| formula | space group | functional | remark | result |
|---|---|---|---|---|
| MoInF4 | I41md, no. 109 | r2SCAN+U | - | cell volume 414.7 Å³; number of atoms in the cell 24 |
| zinc aluminate | Cmcm, no. 63 | DFT (LDA) | - | cell volume (28 atoms) 236.8 Å³ |
| W2ScN5 | P-1, no. 2 | DFT (r2SCAN) | - | cell volume 638.9 Å³; number of atoms in the cell 48; volume per atom 13.31 Å³ |
| Mg3Sr2S5 | Pmn21, no. 31 | DFT (r2SCAN) | - | cell volume (80 atoms) 1977 Å³ |
| CoNi7 | R-3m, no. 166 | hybrid DFT (HSE06) | doubtful | cell volume (hexagonal axes) 270.7 Å³; number of formula units Z 3; volume per atom 11.28 Å³ |
| tetragonal germanium(IV) oxide | - | PET-OMAD-S (machine-learned potential) | - | cell volume (Z = 2) 56.51 Å³ |
| InY4N3 | P63/mmc, no. 194 | DFT (r2SCAN) | - | cell volume (Z = 2) 285.9 Å³; volume per atom 17.87 Å³ |
| θ-dinickel silicide | - | DFT (r2SCAN) | - | cell volume 63.97 Å³; number of formula units Z 2 |
| RbHgFe2Cl8 | C2/m | r2SCAN+U+rVV10 | - | cell volume 669.4 Å³; number of atoms in the cell 24; volume per atom 27.89 Å³ |
| Fe4Zr3Ge2Si2 | Immm, no. 71 | DFT (r2SCAN) | - | cell volume 333.3 Å³; number of atoms in the cell 22 |
| AlNiMoTi | F-43m, no. 216 | SOGGA11 | - | cell volume 233.3 Å³; number of atoms in the cell 16 |
| PbSnTi2O6 | P4/mmm | DFT (LDA) | - | cell volume 117.4 Å³; number of atoms in the cell 10; volume per atom 11.74 Å³ |
| GaCu3Ca4 | Pmm2, no. 25 | r2SCAN+rVV10 | - | cell volume (8 atoms) 192.1 Å³ |
| Pt3Se8 | R-3, no. 148 | hybrid DFT (HSE06) | - | cell volume (hexagonal axes) 683.5 Å³; number of formula units Z 3; volume per atom 20.71 Å³ |
| Cu2Te3 | Immm | r2SCAN+rVV10 | - | cell volume 261.1 Å³; number of atoms in the cell 10 |
| ZnW4GeC2 | P-6m2, no. 187 | PET-OMAD-S (machine-learned potential) | - | cell volume 105.3 Å³; number of atoms in the cell 8 |
| niobium dioxide bromide | Ama2, no. 40 | r2SCAN+rVV10 | - | cell volume (Z = 4) 309.3 Å³ |
| Al2GaLa2As | Imm2, no. 44 | DFT (PBEsol) | - | cell volume (Z = 2) 276.2 Å³ |
| B20 manganese silicide | - | DFT (PBE) | - | cell volume (Z = 4) 92.32 Å³ |
| NaYBi6 | P4/mmm | revPBE | doubtful: it relaxed to a cell whose proportions differ from the given one's by over 8% | cell volume (Z = 1) 254.3 Å³ |
| MgLiRbTe2 | I-4m2, no. 119 | optPBE-vdW | - | cell volume (10 atoms) 325.6 Å³ |
| Cs3Te22 | I4/m, no. 87 | DFT (r2SCAN) | - | cell volume (Z = 2) 1958 Å³ |
| wurtzite zinc telluride | P63mc, no. 186 | PET-OMat-S (machine-learned potential) | - | cell volume (Z = 2) 118.3 Å³ |
| CuPdSr | Imma, no. 74 | DFT (r2SCAN) | - | cell volume (12 atoms) 232.9 Å³ |
| GaAlAg6Mg8 | I4/mmm, no. 139 | r2SCAN+rVV10 | - | cell volume 575.6 Å³; number of atoms in the cell 32; volume per atom 17.99 Å³ |
| Ir2BaH7 | Cmmm, no. 65 | DFT (PBEsol) | - | cell volume (Z = 2) 186.8 Å³; volume per atom 9.340 Å³ |
| Hf4CN3 | P-3m1, no. 164 | PET-OMat-S (machine-learned potential) | - | cell volume (8 atoms) 95.70 Å³ |
| GaAlP2 | P-4m2 | DFT (PBEsol) | - | cell volume 81.15 Å³; number of formula units Z 1 |
| Ni5Sr10O19 | C2/m, no. 12 | DFT (r2SCAN) | - | cell volume (Z = 2) 886.7 Å³; volume per atom 13.04 Å³ |
| ZnPd2Ni | Fm-3m, no. 225 | DFT (r2SCAN) | - | cell volume 214.9 Å³; number of atoms in the cell 16; volume per atom 13.43 Å³ |
| Au3BaGe | I4mm, no. 107 | r2SCAN+SOC | - | cell volume 232.4 Å³; number of atoms in the cell 10 |
| Pb3Zn2Pt6Sb | Pm, no. 6 | hybrid DFT (HSE06) | - | cell volume (Z = 1) 238.5 Å³ |